{"formula": "YCoGeH", "sg": "P4/nmm", "xc": "r²SCAN", "volume [Å³/atom]": 14}
{"formula": "orthorhombic Mn4ZnGa3", "sg": "Pmmm, orthorhombic", "xc": "r²SCAN", "volume [Å³/atom]": 14}